First-principles data

the scandium lithium silver selenide Sc$_4$Li$_3$AgSe$_8$ in I$\bar{4}$ was studied in HSE, where its conventional cell volume equals 678.4 Å³ and its number of formula units Z equals 2.
the La-Mg-In compound La$_4$Mg$_3$In in R$\bar{3}$m was studied in r²SCAN, where its unit cell volume (hexagonal axes) equals 750.0 Å³ and its number of formula units Z equals 3.
Within r²SCAN, the palladium platinum sulfide PdPtS$_2$ in I4$_1$22 is found to have a cell volume V of 300.1 Å³ and a number of atoms in the cell of 16.
Within r²SCAN, HfSnO4 in P21/c is found to have a volume of the conventional unit cell of 147.6 Å³ and a number of atoms in the cell of 12.
Within GGA-PBEsol, D022 TiAl3 in I4/mmm is found to have a unit cell volume (Z = 2) of 124.6 Å³.
the Zr-Pt compound ZrPt$_2$ in Immm was studied in HSEsol, where its cell volume (6 atoms) equals 101.7 Å³.
m-HfO$_2$ was studied in r²SCAN+rVV10, where its conventional cell volume (12 atoms) equals 137.0 Å³.
the indium aluminum phosphide In$_2$AlP$_3$ in P3m1 was studied in PET-MAD-S 1.6 (machine-learned potential), where its volume of the conventional unit cell equals 143.5 Å³ and its number of formula units Z equals 1.
the La-Ag-Ga compound LaAg$_3$Ga in I4mm was studied in MS1, where its volume of the unit cell (10 atoms) equals 214.9 Å³.
Within N12, the Sr-Cd-Zn-Sn compound SrCdZn$_2$Sn in Imm2 is found to have a cell volume V of 231.8 Å³ and a number of atoms in the cell of 10.
Within r²SCAN+rVV10, Ba$_3$Br$_2$Ge in Immm is found to have a volume of the unit cell (12 atoms) of 461.5 Å³ and a volume per atom of 38.46 Å³.
Ba$_2$Cl$_2$S in P$\bar{3}$m1 was studied in rVV10, where its unit cell volume (5 atoms) equals 163.3 Å³.
Within rigid-ion Morse (force field), O$_8$SiSn$_3$ in C2 is found to have a unit cell volume (24 atoms) of 296.5 Å³ and a volume per atom of 12.36 Å³.
Within r²SCAN+rVV10, IO$_4$Te$_2$ in P$\bar{1}$ is found to have a unit cell volume (14 atoms) of 318.8 Å³.
Within HSEsol+SOC, the Hf-Ni compound Hf$_5$Ni$_3$ in P4/mmm is found to have a unit cell volume of 136.3 Å³, a number of atoms in the cell of 8 and a volume per atom of 17.04 Å³.
Within r²SCAN+rVV10, the barium palladium telluride BaPdTe in P$\bar{6}$m2 is found to have a volume of the unit cell of 259.7 Å³ and a number of atoms in the cell of 9.
Within MACE-MPA-0 (machine-learned potential), the hafnium zirconium oxide HfZrO$_4$ in P$\bar{4}$m2 is found to have a conventional cell volume (6 atoms) of 69.21 Å³.
the Rh-Pt-Zn-Cd compound RhPtZnCd in Pmmm was studied in PET-MAD-S 1.6 (machine-learned potential), where its cell volume V equals 61.04 Å³, its number of atoms in the cell equals 4 and its volume per atom equals 15.26 Å³.
Within PBEsol+D3, Cs$_4$Cu$_4$SeTe$_3$ in Cm is found to have a volume of the unit cell (24 atoms) of 906.4 Å³.
Within PET-OMat-S (machine-learned potential), stannite Cu$_2$SiTe$_4$Zn in I$\bar{4}$2m is found to have a conventional cell volume (Z = 2) of 436.2 Å³.
Within rev-vdW-DF2, orthorhombic GeS in Pnma is found to have a cell volume V of 167.3 Å³, a number of atoms in the cell of 8 and a volume per atom of 20.91 Å³.
Within GGA-PBEsol, the Ba-Zn-Ga-Al compound BaZnGa$_2$Al in I$\bar{4}$m2 is found to have a unit cell volume (10 atoms) of 214.1 Å³.
Within GGA-PBEsol, Ga$_2$SeTe$_2$ in I4$_1$md is found to have a volume of the conventional unit cell (20 atoms) of 679.0 Å³.
CSi$_8$Sn in Cm was studied in PET-MAD-S 1.6 (machine-learned potential), where its volume of the conventional unit cell equals 380.5 Å³ and its number of atoms in the cell equals 20.